Calculated properties

V5Se4(20-1) slab in C2/m
functional: r2SCAN meta-GGA
r²SCAN adsorption energy E_ads of molecularly adsorbed NH3: -1.22 eV

Sn3Ca7O2(010) slab in Cmmm
functional: r2SCAN meta-GGA
r²SCAN adsorption energy E_ads of molecularly adsorbed NH3: -0.82 eV